Calculated properties

r²SCAN run on orthorhombic VRh4Pt intermetallic (Cmmm) finished: energy above hull = 5 meV/atom, cohesive energy = 5.68 eV/atom, states at Fermi level = 0.70 per eV per atom, unenhanced Sommerfeld coefficient = 9.84 mJ/(mol K²), density = 13.19 g/cm³, formation energy with spin-orbit coupling = -0.325 eV/atom